When C₆H₁₁Cl₃O₂ (P2₁/c) (pressurized to 4 GPa) is calculated with HSE06+D3, the theoretical min. direct gap is 7.396 eV.